We ran r2SCAN meta-GGA on trirutile cobalt tantalate and found that its shear modulus G is 90 GPa and its modulus of elasticity in tension is 236 GPa.
When the (100) surface of Fe2Zr2CSi2 (C2/m, no. 12) (film thickness 11.9 Å) is calculated with PET-OMat-S (machine-learned potential), the E_surf is 2.7 J m-2.
We ran r2SCAN meta-GGA on YScPdCu (Amm2, no. 38) and found that its yttrium 4d occupation number per atom is 2.2, its centroid of the occupied Y 4d PDOS (EF = 0) is -2.19 eV, its scandium 3d occupation number per atom is 1.7, its centroid of the occupied Sc 3d PDOS (EF = 0) is -1.81 eV, its palladium 4d occupation number per atom is 9.3 and its centroid of the occupied Pd 4d PDOS (EF = 0) is -3.65 eV.
When SrMg2ZnGa (I4mm, no. 107) is calculated with r2SCAN meta-GGA, the EFG tensor eigenvalue Vzz for Sr is 3.47 ×10²¹ V/m², the ηQ(Sr) is 0.00, the absolute value of the nuclear quadrupole coupling constant of strontium is 25.6 MHz, the position of the highest-frequency peak in the strontium NQR spectrum is 4.27 MHz, the EFG tensor eigenvalue Vzz for Mg is 0.37 ×10²¹ V/m² and the ηQ(Mg) is 0.53.
We ran SevenNet-l3i5+D3(BJ) (machine-learned potential) on Sb8S9 (R-3m, no. 166) and found that its C44 is 32.29 GPa and its νH is 0.325.
When lead zirconium oxide (Amm2, no. 38) ([001] axis strained by +1.5%, remaining dimensions unchanged) is calculated with HSE06 hybrid DFT, the conduction-band effective mass is 0.36 m0.
When Mg2NF (I41/amd) is calculated with HSE06 hybrid DFT, the theoretical direct gap Eg^dir is 3.74 eV.
When the (110) surface of Hf3ZrPd2 (P4mm, no. 99) (film thickness 4.6 Å) is calculated with SCAN+rVV10, the DOS within ~0.2 eV of EF is 1.040 states/eV per atom.
We ran r2SCAN meta-GGA on BaSrAg2Te2F2 (P4mm) and found that its energy separation between the two highest valence bands is 0.00 eV.
We ran PET-MAD-S 1.6+D3(BJ) (machine-learned potential) on InGaSe2 (P3m1, no. 156) and found that its lowest q = 0 optical phonon frequency ν_opt (minus sign if imaginary) is 19.30 cm^-1.
When MgAl2SiO6 (R-3, no. 148) is calculated with r2SCAN meta-GGA, the D_calc is 3.95 g/cm³, the energy above the convex hull of competing phases is 137 meV/atom and the E_coh per atom is 6.11 eV atom⁻¹.
When Sr2AgAuBi2 (Cm, no. 8) is calculated with PET-MAD-S 1.6 (machine-learned potential), the ΔEf is -0.8 eV atom⁻¹.
We ran r²SCAN with spin–orbit coupling on Ni3Ga7 (Im-3m, no. 229) (remark: The undoped crystal's own electrons and holes change the coefficient by 10 μV/K or more up to 10²¹ per cm³ at 300 K, up to 10²¹ at 600 K and up to 10²¹ at 900 K, and the second set's often at heavier doping and lower temperature too. Those values, of which some even have their sign reversed, hang on the overlap, and on giving electrons and holes the same relaxation time. HSE06 gives these bands no gap) and found that its intrinsic Seebeck coefficient at 300 K is -4 uV/K, its intrinsic Seebeck coefficient at 600 K is -7 uV/K and its intrinsic Seebeck coefficient at 900 K is -10 uV/K.
When YSc2AlC (P4/mmm, no. 123) is calculated with HSE06 hybrid DFT, the bulk modulus is 99 GPa.
When SrPd6Sb4 (P-6m2, no. 187) is calculated with r2SCAN meta-GGA, the Sr 4d projected DOS at the Fermi level (states/eV per Sr atom) is 0.30, the Pd 4d projected DOS at the Fermi level (states/eV per Pd atom) is 0.27, the Sb 5s projected DOS at the Fermi level (states/eV per Sb atom) is 0.060 and the Sb 5p projected DOS at the Fermi level (states/eV per Sb atom) is 0.45.
When Ni2InTaO6 (R3, no. 146) is calculated with r²SCAN+U, the hull distance is 41 meV/atom, the D_calc is 7.62 g/cm³ and the formation enthalpy with spin-orbit coupling is -2.088 eV atom⁻¹.
We ran DFT-LDA on Cd3HgS2Te2 (P3m1) (remark: without LO-TO splitting) and found that its highest-frequency Γ mode without LO–TO splitting is 283 cm^-1.
When FePd5Zn2 (Pbam) is calculated with r2SCAN meta-GGA, the EFG tensor eigenvalue Vzz for Fe is 3.72 ×10²¹ V/m², the ηQ(Fe) is 0.58, the EFG tensor eigenvalue Vzz for Zn is -1.37 ×10²¹ V/m², the ηQ(Zn) is 0.97, the absolute value of the nuclear quadrupole coupling constant of zinc is 4.03 MHz and the position of the highest-frequency peak in the zinc NQR spectrum is 1.07 MHz.
When glassy indium silicon aluminum zinc oxide (Si/(In+Si+Al+Zn) = 0.25, Al/(In+Si+Al+Zn) = 0.13, Zn/(In+Si+Al+Zn) = 0.07) is calculated with r²SCAN+rVV10 (remark: a learned potential made the glass), the material density is 5.18 g/cm³.
When Hf3C2N (Immm) is calculated with PBEsol with spin–orbit coupling, the resistivity temperature coefficient α at 300 K is 0.48 % per K, the resistivity ρ at T = 77 K is 1.0 μΩ cm, the ρ_wire (8 nm, 300 K, best of three axes) is 17 μΩ cm, the current-weighted MFP at 300 K is 13 nm, the Drude lifetime τD at T = 300 K is 14 fs and the electronic contribution to the thermal conductivity at 300 K (Wiedemann–Franz law) is 66 W/(m·K).
We ran r²SCAN+rVV10 on C8H3Cl2CuNO4 (P21/c) and found that its Bader volume averaged over Cu sites is 10.1 Å^3, its Bader volume averaged over C sites is 8.4 Å^3, its Bader volume averaged over O sites is 15.1 Å^3, its Bader volume averaged over N sites is 20.8 Å^3, its Bader volume averaged over H sites is 5.7 Å^3 and its Bader volume averaged over Cl sites is 30.0 Å^3.
We ran revTPSS on γ′-Ni3Al (Pm-3m) and found that its D_calc is 7.77 g/cm³ and its total DOS at the Fermi energy is 0.63 per eV per atom. Measurements on Ni3Al (Pm-3m) find a density of 7.5 g/cm³.
When Zr3Ru3SiP2 (P-62m, no. 189) is calculated with r2SCAN meta-GGA, the optical absorption per unit volume of a small spherical particle in water between 400 and 700 nm is 10 μm²/μm³ and the optical absorption per unit volume of a small spherical particle in water between 700 and 1350 nm is 4.0 μm²/μm³.
We ran r2SCAN meta-GGA on Sc6SiS5 (C2/m, no. 12) and found that its shear modulus G is 61.9 GPa, its modulus of elasticity in tension is 153 GPa, its ν is 0.24, its D_calc is 3.48 g/cm³, its modulus of hydrostatic compression is 97.9 GPa and its elastic anisotropy (universal index) is 0.66.
When YScO2(O2) (P2/c) is calculated with r2SCAN meta-GGA, the ΔEf is -3.2 eV atom⁻¹.
When Sc3SnS6 (R-3, no. 148) (at T = 300 K) is calculated with r2SCAN meta-GGA, the lattice contribution to the thermal conductivity is 3.6 W/(m·K), the kL (no isotope scattering) is 3.6 W/(m·K), the phonon thermal conductivity κph in grains of size 100 nm is 2.2 W/(m·K), the lattice thermal diffusivity is 2.2 mm²/s, the volumetric heat capacity at constant volume is 1.68 MJ/(m³ K) and the heat-capacity-weighted relative anharmonic linewidth (% of phonon frequency) is 1.7.
When ZnVSF5 (P-1, no. 2) is calculated with r²SCAN+U, the electron density-of-states effective mass is 8.9 m0, the electron effective density of states (Nc) at 300 K is 6.7e+20 cm⁻³, the ΔE to next CB (same spin) is 0.17 eV, the effective mass of a hole (m*h) is 15 m0, the hole DOS effective mass is 10 m0 and the 300 K effective density of valence-band states NV is 8.2e+20 cm⁻³.
When NbMnCo4 (F-43m, no. 216) is calculated with r2SCAN meta-GGA, the shear modulus G is 75.7 GPa, the modulus of elasticity in tension is 200 GPa, the ν is 0.32, the D_calc is 8.57 g/cm³, the modulus of hydrostatic compression is 187 GPa and the elastic anisotropy (universal index) is 0.95.
We ran PBEsol with spin–orbit coupling on Ta2MoRh (Fm-3m, no. 225) and found that its energy below which phonons contribute half of the electrical resistivity at 77 K is 13 meV.
When HfZr2CrN4 (C2, no. 5) (keeping the HfZr2TiN4 lattice) is calculated with HSE06 hybrid DFT, the DOS within ~0.4 eV of EF is 0.243 states/eV per atom, the spin polarization P close to the Fermi level is -1.02 % and the maximum site-projected spin moment is 2.947 μ_B.
When the (100) surface of K2TiF5 (Immm, no. 71) (film thickness 9.9 Å) is calculated with N12, the maximum site-projected spin moment is 0.928 μ_B.
When Ca2Mg2Zn (R-3m, no. 166) is calculated with r2SCAN meta-GGA, the ΔEf is -0.1 eV atom⁻¹.